Simulation summary

orthorhombic CoNi2Cu3Al6 intermetallic in #65, substitutional Pt impurity at the Ni site (Pt_Ni), 1 out of 4 by DFT-r2SCAN => density of electronic states g(E) within roughly 0.4 eV on either side of the Fermi level 0.264 states/eV per atom, spin polarisation of the electronic states near the Fermi level -11.69 %
Mn2CoGe in P4/mmm by DFT-PBEsol => density of electronic states g(E) within roughly 0.4 eV on either side of the Fermi level 0.915 states/eV per atom, spin polarisation of the electronic states near the Fermi level -7.07 %, largest local spin magnetic moment μ_spin 2.210 Bohr magnetons